Computed values

According to DFT-r2SCAN, ZrGa3 (Pm-3m) has a reflectance dip wavelength of 530 nm and a reflectance at the local minimum of the reflection spectrum of 54 %.
At the DFT-r2SCAN level, YScCuAl (F-43m) shows a reflectance dip wavelength of 420 nm and a reflectance at the local minimum of the reflection spectrum of 39 %.